First-principles data

r2SCAN run on KNiAu3(CN)6 (P312, trigonal) finished: mean Bader charge (K) = 0.89 e, mean Bader charge (Ni) = 1.40 e, mean Bader charge (Au) = 0.34 e, mean Bader charge (C) = 0.89 e, mean Bader charge (N) = -1.44 e
r2SCAN run on Ce2Co3Si5 (Ibam) finished: elastic constant (C11) = 271 GPa, elastic constant (C12) = 110 GPa, elastic constant (C13) = 99.7 GPa, elastic constant (C22) = 235 GPa, elastic constant (C23) = 86.2 GPa, elastic constant (C33) = 218 GPa
r²SCAN+rVV10 and r²SCAN run on Bi2TeS2 (R-3m, rhombohedral) finished: electron Frohlich coupling = 0.585, electron polaron binding = 13 meV, electron polaron mass = 0.21 m_e, hole Frohlich coupling = 1.35, hole polaron binding = 30 meV, hole polaron mass = 1.3 m_e
HSE06 run on beta-Ga2O3 (C2/m), Ga vacancy (remark: v_Ga(+1) can rearrange into a lower defect; the host may rearrange around v_Ga(+1); v_Ga can rearrange into a lower defect) finished: metastable transition level above valence band (+1/0) = 1.69 eV, metastable transition level below conduction band (+1/0) = 2.49 eV
DD-RSH-CAM run on Sn3O4 (P42/mbc, tetragonal), F substitutional on O, site 8g at 0.33 0.83 0.25 finished: transition level above valence band (+1/-1) = 2.12 eV, transition level below conduction band (+1/-1) = 0.80 eV
r²SCAN+U run on Sr2MnPtO6 (I4/m) finished: sizes of spin moments (with spin-orbit coupling, Mn) = 2.88 μB, net spin moment (with spin-orbit coupling) = 3.34 μB per formula unit
r2SCAN run on Pd2IrO6 (Pnnm) (remark: metallic, and in good metals electrons carry most of the heat) finished: bulk over shear modulus = 2.25, longitudinal sound speed = 6.14 km/s, transverse sound speed = 3.24 km/s, mean sound speed = 3.63 km/s, Debye temperature = 491 K, minimum lattice thermal conductivity = 1.5 W/(m K)
r²SCAN+rVV10 run on SrPd2 (110) on ZnTe (110) finished: shortest distance across = 2.57 Å, interface dipole = -0.72 eV
r2SCAN run on Ca3AgO4 (Pm-3m, cubic) (remark: metallic, and in good metals electrons carry most of the heat) finished: bulk over shear modulus = 1.76, longitudinal sound speed = 6.88 km/s, transverse sound speed = 3.91 km/s, mean sound speed = 4.35 km/s, Debye temperature = 546 K, minimum lattice thermal conductivity = 1.5 W/(m K)
r2SCAN run on VNi2Ir8 (C2/m, monoclinic) finished: interband ε2 (0.5 eV) = 221, interband ε2 (0.75 eV) = 133, interband ε2 (1 eV) = 96, interband ε2 (1.25 eV) = 75, interband ε2 (1.5 eV) = 60, interband ε2 (2 eV) = 40
r2SCAN run on MgZn2WN4 (I-42m) finished: bulk modulus = 151 GPa
r2SCAN run on V3MoMn2 (P4/mmm, tetragonal) finished: colour CIELAB (L*) = 80, colour CIELAB (a*) = 1, colour CIELAB (b*) = 3, colour CIELAB (C*) = 4
r²SCAN+U run on Fe2P2O7 (C2/m, monoclinic) finished: formation energy = -2.22 eV per atom
r²SCAN+rVV10 run on Re (10-10) on SrPd5 (10-10) finished: work of separation = 4.84 J/m², shortest distance across = 2.71 Å, contact potential = -0.556 eV
r2SCAN run on Remeika phase La3Rh4Sn13 finished: formation energy = -0.62 eV per atom
r2SCAN run on Ca4IrAu (C2/c, monoclinic) finished: elastic constant (C11) = 70.4 GPa, elastic constant (C12) = 15.7 GPa, elastic constant (C13) = 22.7 GPa, elastic constant (C22) = 66.6 GPa, elastic constant (C23) = 25.5 GPa, elastic constant (C33) = 73.7 GPa
r²SCAN+rVV10 with HSE06 band edges run on LuRh2 (100) on a Ca3Ti2O7 (100) substrate (remark: this method failed a lab check: a barrier's change between two metals on one substrate) finished: electron barrier = 0.491 eV, hole barrier = 3.54 eV
r²SCAN+rVV10 with HSE06 band edges run on MoSTe/MoxW1−xS2 (x = 0.75) bilayer finished: electron barrier from the lower sheet into the upper = 0.771 eV
r²SCAN+rVV10 run on non-crystalline silicon-carbon-oxygen (9 at.% Si, 84 at.% C and 7 at.% O, ρ = 2.307 g/cm³) (remark: a learned potential made the glass) finished: Cahill-Pohl minimum thermal conductivity at 300 K = 1.7 W/(m K), Cahill-Pohl minimum thermal conductivity at high temperature = 2.9 W/(m K), longitudinal speed of sound = 10.9 km/s, transverse speed of sound = 6.42 km/s
r2SCAN run on LiNbCoGa (F-43m) finished: calculated least direct gap = 1.37 eV
HSE06 run on Hg3Zn5S4Se4 (Pm, monoclinic), neutral antisite Hg on the Zn sublattice (site 4 of 5), 32-atom cell finished: calculated widest gap near the Fermi level = 1.350 eV, calculated gap between filled and empty levels = 1.350 eV
r2SCAN run on Mg2Ru5B4 (Pbam), neutral B vacancy, site 4g at 0.04 0.59 0, B-rich finished: formation energy = 2.17 eV
r2SCAN run on CdZn2O3 (Cc) finished: electron Frohlich coupling = 0.456, electron polaron binding = 29 meV, electron polaron mass = 0.14 m_e, hole Frohlich coupling = 1.57, hole polaron binding = 99 meV, hole polaron mass = 2.2 m_e
PET-OMat-S (machine-learned potential) run on Mg4IrRhGe2 (P-6m2) finished: volume = 17.7 Å³ per atom
r²SCAN+rVV10 shifted to the HSE06 gap run on LaBi3Te6 (P21/m, monoclinic) finished: calculated onset above band gap = 0.19 eV, onset of direct absorption at 10 per μm = 1.80 eV, direct absorption at 589 nm = 38 per μm, efficiency of an ideal solar cell 0.5 μm thick by direct absorption = 27.2 %
r²SCAN shifted to the HSE06 gap run on SrCuSbS3 (Pbam, orthorhombic) finished: calculated onset above band gap = 0.29 eV, onset of direct absorption at 10 per μm = 2.73 eV, direct absorption at 589 nm = 0.10 per μm, efficiency of an ideal solar cell 0.5 μm thick by direct absorption = 15.4 %
r2SCAN run on Ca3MgAu6Ge4 (Imm2) finished: field gradient Vzz (Mg) = 0.44 ×10²¹ V/m², quadrupole coupling size (Mg) = 2.09 MHz, highest NQR line (Mg) = 0.628 MHz
r²SCAN+U run on MgMnSnO4 (Imma, orthorhombic), at 300 K finished: median free path (heat carriers) = 140 nm, median speed (heat carriers) = 3.7 km/s, median lifetime (heat carriers) = 37 ps
r²SCAN+rVV10 run on PtSe2 (0001) on Y2C (0001) finished: work of separation = 2.89 J/m², shortest distance across = 2.92 Å, contact potential = 0.99 eV
r2SCAN run on FeCoPt4Ni4 (P4mm), (110) surface, 3.8 Å film finished: surface energy = 2.21 J/m²
HSE06 run on RbCrCl3 (P-1, triclinic) finished: sizes of the largest moments within atomic spheres (Cr) = 3.42 μB
r²SCAN+SOC run on VMn4Ni15 (P4/mmm, tetragonal) finished: spin magnetisation = 1.15 T